{"formula": "NdCrS3", "sg": "Pnma", "xc": "r2SCAN meta-GGA", "largest spin moment within a sphere without 4f moments [μB]": 2.71, "best other order less best altermagnet [meV per magnetic atom]": -4.0}
{"formula": "Er3Fe4Ge4", "sg": "Immm", "xc": "r2SCAN meta-GGA", "largest spin moment within a sphere without 4f moments [μB]": 2.63, "best other order less best altermagnet [meV per magnetic atom]": -191}